Computed values

According to r²SCAN, MgZn₂In intermetallic [P4/mmm, tetragonal] has a bare Drude plasma energy of 9.90 eV, a lowest unscreened intraband plasma energy over electric-field directions of 9.65 eV, an energy of the lowest-lying plasmon of 11.70 eV, a negative of the ratio of the real to the imaginary part of the permittivity at 633 nm of 1.8, a total solar absorptance of an opaque surface of 13 % and a fraction of daylight transmitted by a 10-nm-thick film of 13 %.
According to r²SCAN+rVV10, Sb (antimony) [Cmce, orthorhombic] has a worst-axis ρ0λ of 135 ×10⁻¹⁶ Ω m².
At the r²SCAN+rVV10 level, LaAuSbS [R3̄m, rhombohedral] shows a lightness in the CIE L*a*b* color space of 68, an a* of -2, a colour coordinate b* of -3 and a CIELAB chroma C* of 3.
According to r²SCAN, AgSc(SeO₃)₂ [Pnma, orthorhombic] has an avg. Bader charge (Ag) of 0.74 e, an avg. Bader charge (Sc) of 2.18 e, an avg. Bader charge (Se) of 2.09 e and an avg. Bader charge (O) of -1.18 e.
At the r²SCAN+rVV10 level, C₁₂H₈MnN₂O₄ [C2/c, monoclinic] shows an avg. Bader charge (N) of -1.35 e, an avg. Bader charge (H) of 0.10 e, an avg. Bader charge (Mn) of 1.61 e, an avg. Bader charge (C) of 0.46 e and an avg. Bader charge (O) of -1.29 e.
At the r²SCAN level, the rubidium sodium oxide RbNaO [P4/nmm, tetragonal] (at 300 K) shows a median speed of heat-carrying phonons along the highest-κ direction of 1.8 km/s and a median lifetime of heat-carrying phonons along the direction of highest thermal conductivity of 1.1 ps.
At the r²SCAN+rVV10 level, Pbca PdSe2(001) on F-43m BAs(110) shows a work of separation W_sep of 0.567 J/m2, a minimum atom–atom distance between film and substrate of 2.00 Å and an interface dipole potential step ΔV of -0.249 eV.
At the r²SCAN level, La₂C₂Bi [C2/c, monoclinic] shows a volume-normalized absorption cross section of a small nanosphere in water (400–700 nm) of 17 μm²/μm³ and a volume-normalized absorption cross section of a small nanosphere in water (700–1350 nm) of 6.3 μm²/μm³.
At the r²SCAN level, amorphous CoHf (atomic ratio Co:Hf = 84:16) (remark: a learned potential made the glass) shows a mass density ρm of 10.430 g cm⁻³ and an energy of formation from the elements of -0.041 eV/atom.
According to PET-OMAD-S (machine-learned potential), TaHf2AlB8 [P6/mmm] has a cell volume per atom of 9.2 Å3/atom.
According to GGA-PBEsol, ordered Ba₃Mg₀.₅Zn₀.₅Se₄ [R32, rhombohedral] has an elastic modulus C13 of 19.55 GPa, an elastic modulus C33 of 69.23 GPa, an elastic modulus C44 of 16.29 GPa, a Voigt-Reuss-Hill Poisson ratio ν_VRH of 0.272, a longitudinal acoustic velocity (polycrystalline average) of 3.613 km/s and a transverse acoustic velocity vT in polycrystalline form of 2.022 km/s.
According to DD-RSH-CAM, the v_O defect in LiNb₃O₈ (lithium triniobate) [Cmcm, orthorhombic] (site 4c at 0 0.92 0.25) (remark: further charges may be stable) has a transition level ε(2+/1+) measured from the VBM of 4.89 eV, a transition level ε(2+/1+) measured down from the CBM of 0.87 eV, a transition level ε(1+/0) measured from the VBM of 5.17 eV and a transition level ε(1+/0) measured down from the CBM of 0.59 eV.
At the MACE-MPA-0 (machine-learned potential) level, Sc₂TaMn₃ intermetallic [P4/mmm, tetragonal] shows a bulk modulus B of 75 GPa.
At the r²SCAN level, the yttrium tin germanide YSnGe [Cmcm, orthorhombic] shows a cell volume per atom of 23.9 Å3/atom.
According to r²SCAN+rVV10, monolayer MoS2 on Ti(10-11) (remark: the sheet didn't stay whole) has a work of adhesion W_adh for rigid separation of 3.551 J/m2, an interlayer distance of 1.627 Å, a WF of the contact of 4.202 eV and a vacuum level with the sheet relative to that without it of 0.825 eV.
At the HSE level, Si₂O₃F₂ [P6mm, hexagonal] shows a calculated minimum direct band gap of 7.54 eV.
According to r²SCAN, NdTb3Zn2 [P21/m] has a heat of formation of -0.27 eV/atom.
At the r²SCAN level, Ag₂SiS₃ [Cmc2₁, orthorhombic] shows a bulk modulus B of 57 GPa.
At the r²SCAN level, the Hᵢ defect in lanthanum palladium arsenide LaPd₆As₄ [P6̄m2, hexagonal] shows an Eb of one added H atom of -0.51 eV, a lattice volume expansion due to a single hydrogen interstitial of 15.8 Å^3 and a difference in total cell magnetic moment (with minus without one interstitial H atom) of 0.00 Bohr magnetons.
According to GGA-PBEsol, Cs₂TiCl₂Br₄ [I4/mmm, tetragonal] has an electron effective mass of 1.73 m0.
According to r²SCAN+rVV10 and r²SCAN, BaAu₂SnSeS₃ [P1, triclinic] has a frequency of the strongest IR mode of 307 cm⁻¹, an intensity of the strongest IR band of 233 km/mol, a total IR intensity of 1374 km/mol and a highest longitudinal-optic (LO) polar mode frequency of 348 cm⁻¹.
At the r²SCAN+rVV10 level, the tin tungsten oxide SnWO₃ [R3̄, rhombohedral] shows a mass per unit volume of 7.98 g cm⁻³, an energy above the lowest-energy combination of other phases of 111 meV per atom, an atomization energy per atom of 5.88 eV/atom and a N(EF) of 0.00 per eV per atom.
According to r²SCAN, TaW₂ intermetallic [I4/mmm, tetragonal] has a magnetization M of 0.00 μ_B/atom.
At the r²SCAN+rVV10 level, the barium aluminum sulfide Ba₃Al₂S₆ [C2/c, monoclinic] (at 300 K) shows a cutoff frequency for 50% of the phonon heat transport in 100 nm grains of 37 cm⁻¹ and a cutoff frequency for 90% of the phonon heat transport in 100 nm grains of 163 cm⁻¹.
Measurements on CrB2 (P6/mmm) find a band gap of 0 eV (a metal, no gap). At the PBEsol+DMFT level, AlB2-type chromium diboride [P6/mmm, hexagonal] shows a calculated band gap of 0.00 eV.
At the GW (G0W0@r²SCAN) level, the strontium copper oxide SrCuO₂ [Cmcm, orthorhombic] shows a Z factor at the valence band edge of 0.68 and a quasiparticle residue at the bottom of the conduction band of 0.63.
At the r²SCAN level, YAgAl₂ intermetallic [Cmcm, orthorhombic] shows a N_4d(EF) of Y in states/(eV·Y atom) of 0.75, a N_4d(EF) of Ag in states/(eV·Ag atom) of 0.089 and a N_3p(EF) of Al in states/(eV·Al atom) of 0.27.
When LiBr (Fm-3m) is measured, the formation enthalpy is -83.9 kcal/mol, or -1.82 eV/atom (NaCl type, 298 K) and the cohesive energy is 622.48 kJ/mol (298.15 K, atomisation enthalpy at 298 K). According to the RPA on formation and cohesion (on r²SCAN's orbitals), rock-salt lithium bromide has an ACFDT-RPA formation energy of -1.78 eV/atom and a RPA cohesive energy of 3.08 eV/atom.
At the HSE level, BiSe₂ (bismuth diselenide) [C2/m, monoclinic] shows a calculated minimum direct band gap of 1.01 eV, a calculated band gap with SOC of 0.71 eV and a calculated direct band gap with SOC of 0.95 eV.
At the rev-vdW-DF2 level, Al2TeS4 [C2/m] shows a heat of formation of -0.86 eV/atom.
At the r²SCAN level, Li3Dy2TmSe6 [C2/m] (remark: 4f levels left out) shows a calculated minimum direct band gap of 2.56 eV.
At the r²SCAN level, GaSnO(BO₃) [Pnma, orthorhombic] shows a convex hull distance ΔE_hull of 0.0 meV per atom, an atomization energy per atom of 5.47 eV/atom, a mass per unit volume of 5.17 g cm⁻³ and a formation energy with SOC of -2.088 eV/atom.